PET-OMat, harmonic, at constant volume, on a structure that the potential relaxed and DFT didn't gives ErYO2(SeO4) in I41/a, No. 88 a harmonic heat capacity at 298 K by a learned potential of 172.8 J/(mol K).